Calculated properties

tetragonal BaMgIrAl2 in P4/mmm, #123 by r2SCAN -> total spin magnetic moment with spin-orbit coupling 0.64 μB per formula unit